First-principles data

Q: What does DFT-r2SCAN give for Ca2LaMg2Ge2O8(AsO4) (Ibca)?
A: The unit cell volume is 1950 Å³ and the number of atoms in the cell is 160.